DFT results

A (11-20) slab of hexagonal MoW2TaP4 (space group No. 187) (film thickness 6.5 Å) was studied in DFT-r2SCAN, where its work function Φ equals 4.51 eV.
A (10-11) slab of hexagonal PtAs (space group No. 194) was studied in DFT-r2SCAN, where its work function Φ equals 5.02 eV.
Within DFT-r2SCAN, a (10-11) slab of rhombohedral GaCr (space group No. 166) (Cr termination above Cr2Ga) is found to have a work function Φ of 3.89 eV.
A (010) slab of triclinic Sn2In2Ag5 (space group No. 2) (film thickness 10.1 Å) was studied in HISS, where its work function Φ equals 4.11 eV.
A (31-2) slab of monoclinic In4Se3S2 (space group No. 12) (S termination above In4Se3) was studied in r2SCAN+rVV10, where its work function Φ equals 4.40 eV.
A (0001) slab of hexagonal Ga4YLi (space group No. 187) (Ga termination above Ga and Y) was studied in DFT-r2SCAN, where its work function Φ equals 4.31 eV.
Within DFT-r2SCAN, a (100) slab of monoclinic Zr4AsTe5 (space group No. 12) is found to have a work function Φ of 4.62 eV.
Within DFT (LDA), a (110)-cut slab of GaAuZr (about 13 Å thick, with thallium in place of the outermost gallium) is found to have a work function Φ of 4.42 eV.
The (111) surface of Bi3PdO7 (space group C2221) (ending in O over O and Pd) was studied in DFT-r2SCAN, where its work function Φ equals 5.85 eV.
The (101) surface of Ti2Ge3 (space group Cmce) was studied in DFT-r2SCAN, where its work function Φ equals 4.45 eV.
The (001) surface of Ba3AlO5 (space group I4/mcm) (ending in half a plane of Ba2O over 2 O) was studied in DFT-r2SCAN, where its work function Φ equals 2.63 eV.
Within optB88-vdW, a (100) slab of tetragonal Y4SiGeS2 (space group No. 119) (film thickness 14.1 Å) is found to have a work function Φ of 3.92 eV.
Within DFT-r2SCAN, a (111) slab of B2 InY (In termination above Y) is found to have a work function Φ of 4.26 eV.
A (101) slab of tetragonal SnCu2Sc2 (space group No. 127) (film thickness 4.7 Å) was studied in DFT-HSE06, where its work function Φ equals 3.18 eV.
Within DFT-HSE06, a (100) slab of orthorhombic ZnAg2Ca3 (space group No. 65) (film thickness 10.2 Å) is found to have a work function Φ of 2.74 eV.
Within DFT-PBEsol, a (311) slab of cubic LaO (lanthanum monoxide) (space group No. 225) is found to have a work function Φ of 2.48 eV.